Simulation summary

Formula, Space group, Case, Theory, Remark, Result
Sc2Ir6C, Fm-3m, -, DFT-r2SCAN, "metallic, and in good metals electrons carry most of the heat", bulk over shear modulus 1.84; longitudinal sound speed 5.42 km/s; transverse sound speed 3.04 km/s; mean sound speed 3.39 km/s; Debye temperature 417 K; minimum lattice thermal conductivity 1.1 W/(m K)
YPd4Ga8, I4/mmm, -, DFT-r2SCAN, -, resistivity times mean free path along worst axis 20.5 ×10⁻¹⁶ Ω m²
Rb2CuCr4O14·2H2O, P-1, -, r2SCAN+U, -, net magnetic moment 0.0 μB/atom
Ca2Ag4Ga5, "Immm, #71", -, DFT-r2SCAN, -, colour CIELAB (L*) 83; colour CIELAB (a*) -1; colour CIELAB (b*) 2; colour CIELAB (C*) 2
Be2PN3, Cmc21, "N vacancy, site 8b at 0.16 0.17 0.38", r2SCAN with HSE06 band edges, further charges may be stable, emission width at 300 K (hole capture at charge -1) 0.75 eV
monoclinic HfO2, P21/c, "O vacancy, site 4e at 0.43 0.17 0.66, in the growth that favours it most", r2SCAN with HSE06 band edges, further charges may be stable, formation energy with Fermi level in mid gap -0.72 eV
Ac2AgOsO8, "P-1, #2", -, DFT-r2SCAN, -, colour CIELAB (L*) 65; colour CIELAB (a*) -2; colour CIELAB (b*) -1; colour CIELAB (C*) 2
ZrCoCuAl, "F-43m, #216", -, DFT-r2SCAN, -, largest spin moment within a sphere 1.46 μB
yttrium scandate, "Pnma, #62", "V_Sc, growth conditions most conducive to defect formation", r2SCAN with HSE06 band edges, further charges may be stable, formation energy with Fermi level at valence band top (charge +1) 4.56 eV; formation energy with Fermi level at valence band top (charge 0) 6.24 eV; formation energy with Fermi level at valence band top (charge -1) 7.43 eV; formation energy with Fermi level at valence band top (charge -2) 8.23 eV; formation energy with Fermi level at valence band top (charge -3) 9.62 eV
Y4Hf3O12, P-1, "(112) surface, ending in O over O and 4 O, from the bulk band edges", DFT-HSE06, -, surface electron affinity 1.2 eV
InGa3Sb3As, "R3m, #160", -, DFT-HSE06, doubtful: it includes the strain energy of another functional's geometry, formation energy -0.3 eV/atom
NH4ZnBP2O8, "P-1, #2", -, DFT-r2SCAN, -, formation energy -1.8 eV/atom
BaCe2O4, Pnma, -, r2SCAN+U, -, computed least direct gap 0.69 eV
TiAu4Zn, C2/m, -, DFT-r2SCAN, -, mean interband ε2 from 800 to 2500 nm 25
FeP3, P-1, electrons, r2SCAN with spin–orbit coupling, "The undoped crystal's own electrons and holes change the coefficient by 10 μV/K or more up to 10¹⁸ per cm³ at 600 K and up to 10¹⁹ at 900 K, and the second set's often at heavier doping and lower temperature too. Those values hang on the gap, and on giving electrons and holes the same relaxation time. r2SCAN usually makes a gap too narrow", highest power factor over relaxation time (300 K) 13 ×10¹⁰ W/(m K² s); highest power factor over relaxation time (600 K) 20 ×10¹⁰ W/(m K² s); highest power factor over relaxation time (900 K) 22 ×10¹⁰ W/(m K² s)
TiMnFeGe, "F-43m, #216", -, DFT-r2SCAN, -, colour CIELAB (L*) 78; colour CIELAB (a*) 1; colour CIELAB (b*) 5; colour CIELAB (C*) 5
NiSb3, Im-3, -, DFT-r2SCAN, -, volume 24 Å³/atom
Ra3TiNb2O9, "C2/m, #12", -, DFT-HSE06, -, sizes of the largest moments within atomic spheres (Ti) 0.72 μB
NiPtZnAl, F-43m, -, DFT-r2SCAN, -, colour CIELAB (L*) 73; colour CIELAB (a*) 9; colour CIELAB (b*) -3; colour CIELAB (C*) 10
TiTaRu2Al4, "P4mm, #99", -, DFT-r2SCAN, -, density of states within about 0.2 eV of the Fermi level 0.621 states/eV per atom
AgSbTeO6, P-31c, -, DFT-r2SCAN, -, electronic permittivity 4.05; ionic permittivity 4.79; refractive index 2.01; birefringence 0.179; reflectance below the gap 0.113; electronic polarisability 14.9 Å³ per formula unit
WMo3Se4S4, "P3m1, #156", mobile holes (h⁺), r2SCAN with spin–orbit coupling, "The undoped crystal's own electrons and holes change the coefficient by 10 μV/K or more up to 10¹⁸ per cm³ at 600 K and up to 10¹⁹ at 900 K, and the second set's often at heavier doping and lower temperature too. Those values hang on the gap, and on giving electrons and holes the same relaxation time. r2SCAN usually makes a gap too narrow. HSE06 gives these bands a gap of 0.90 eV", Seebeck coefficient at 600 K (doping 1e+18 per cm³) 500 μV/K; Seebeck coefficient at 600 K (doping 1e+19 per cm³) 380 μV/K; Seebeck coefficient at 600 K (doping 1e+20 per cm³) 205 μV/K; Seebeck coefficient at 600 K (doping 1e+21 per cm³) 85 μV/K
cubic ZrMo2 (111) contact on trigonal Ge2Sb2Te5 (0001), -, -, r2SCAN+rVV10 with HSE06 band edges, this method failed a lab check: a barrier's change between two metals on one substrate, electron barrier 0.16 eV; hole barrier 0.17 eV
La2Mg4NiPd, "Amm2, #38", -, DFT-r2SCAN, -, permittivity at 633 nm (ε1) -8.3; permittivity at 633 nm (ε2) 24